Simulation summary

Crystal & Space group & Case & Theory & Frequency of the lowest Γ-point optical mode (negative values denote imaginary frequencies) [1/cm] \\
\hline
trigonal MnCo$_{2}$ intermetallic & No. 164 & under an applied pressure of 5 GPa & LDA & 137.1 \\